## B2NP (#8), [010] axis strained uniaxially by -0.75%
r²SCAN+D3(BJ) results
strain energy: 0.898 meV per atom
axial stress under uniaxial loading (tensile positive): -4.162 GPa

## Ca2PoI2 (#166)
rev-vdW-DF2 results
formation energy per atom: -1.58 eV atom⁻¹